DFT results

formula & symmetry & method & result \\
\hline
K$_2$SBr$_6$ & Fm$\bar{3}$m, no. 225 & MS0 & unit-cell volume (Z = 4) 1127 Å³ \\
TlCuInF$_6$ & Imma, no. 74 & r2SCAN+U & unit-cell volume (36 atoms) 617.8 Å³ \\
CsAlGe3O8 & P-1 & r2SCAN+rVV10 & unit-cell volume (Z = 6) 947.7 Å³; volume per atom 12.15 Å³ \\
KPbFe$_2$I$_8$ & P1, no. 1 & r2SCAN+U+rVV10 & unit-cell volume 503.5 Å³; number of atoms in the cell 12 \\
ScNbGe$_2$ & Pmn2$_1$, no. 31 & GGA-PBE & unit-cell volume 142.3 Å³; number of formula units Z 2; volume per atom 17.78 Å³ \\
Co$_4$Ti$_3$Mn & Im$\bar{3}$m, no. 229 & GGA-PBEsol & unit-cell volume 196.2 Å³; number of formula units Z 2 \\
Co$_7$Cu & Fm$\bar{3}$m, no. 225 & BEEF-vdW & unit-cell volume (32 atoms) 357.9 Å³; volume per atom 11.18 Å³ \\
AgInSn5 & P4/mmm & PET-MAD-S 1.6 (machine-learned potential) & unit-cell volume 189.8 Å³; number of atoms in the cell 7 \\
SrMgVF6 & Cccm & r2SCAN+U & unit-cell volume (Z = 4) 488.9 Å³ \\
Y$_2$AlN$_3$ & P6$_3$mc, no. 186 & GGA-PBEsol & unit-cell volume (Z = 2) 183.9 Å³ \\
Mg$_2$HgO$_3$ & C2/m, no. 12 & GGA-PBEsol & unit-cell volume 141.4 Å³; number of formula units Z 2 \\
NbMnGa & I4mm, no. 107 & GGA-PBEsol & unit-cell volume 84.29 Å³; number of atoms in the cell 6 \\